* MnIr₃ in Pm3̄m, no. 221: r2SCAN+rVV10 (remark: other calculations of this phase find no net moment) total spin moment 2.36 μB per formula unit
* rutile vanadium dioxide: PBE+rVV10L magnetic moment per formula unit 1.00 μB
* CaMo₂O₄ in Fd3̄m, no. 227: r2SCAN+U total spin moment per formula unit 0.00 μB
* NaZnBi₆ in P2₁/m, no. 11: DFT (r2SCAN) net magnetic moment 0.00 μB/formula unit
* LaCoSi2 in Cmcm: DFT (PBEsol) net magnetic moment 0.00 μB per formula unit
* K₂FeC₄O₄ in Fddd, no. 70: DFT (r2SCAN) magnetic moment 0.00 μB per formula unit
* LaMg₄Zn₂ in P4₂/mnm, no. 136: DFT (r2SCAN) total spin moment 0.00 μB per formula unit
* Mn₂FeSb in F4̄3m, no. 216: DFT (r2SCAN) (remark: another spin order may be lower) net moment 7.61 μB/formula unit
* LiLaAs in P63/mmc: DFT (PBE) magnetic moment 0.49 μB/formula unit
* Li3AlP2 in Ibam: DFT (PBE) net magnetic moment 0.00 μB/formula unit
* Y₃PtN in Cmcm, no. 63: DFT (r2SCAN) net magnetic moment 0.4 μB/formula unit
* Hf₄Cu₇ZnSi₈ in P4̄2m, no. 111: DFT (r2SCAN) magnetic moment 0.00 μB/formula unit
* V2MoS6 in P-1: rVV10 magnetic moment 0.17 μB per formula unit
* half-Heusler MgAuSn: DFT (PBEsol) magnetic moment 0.00 μB per formula unit
* ReOs₃Si₃P in R3, no. 146: DFT (r2SCAN) magnetic moment 0.00 μB per formula unit
* K3In3RuO8 in R-3m: DFT (r2SCAN) net magnetic moment 2.00 μB/formula unit